Computed values

Within PBEsol, Au3AsSe4 [P-43m] is found to have a conventional cell volume (Z = 1) of 202.9 Å³.
Within r2SCAN, Rb2GeTeO6 [R3, No. 146] is found to have a cell volume V (hexagonal axes, 30 atoms) of 464.7 Å³.